DFT results

According to r²SCAN+SOC, holes in HfPtGe (space group Pnma, #62) (remark: The undoped crystal's own electrons and holes change the coefficient by 10 μV/K or more up to 10²⁰ per cm³ at 300 K, up to 10²¹ at 600 K and up to 10²¹ at 900 K, and the second set's often at heavier doping and lower temperature too. Those values, of which some even have their sign reversed, hang on the overlap, and on giving electrons and holes the same relaxation time. HSE06 gives these bands no gap) has a Seebeck coefficient at 900 K (doping 1e+18 per cm³) of -23 μV/K, a Seebeck coefficient at 900 K (doping 1e+19 per cm³) of -21 μV/K, a Seebeck coefficient at 900 K (doping 1e+20 per cm³) of -7 μV/K and a Seebeck coefficient at 900 K (doping 1e+21 per cm³) of 74 μV/K.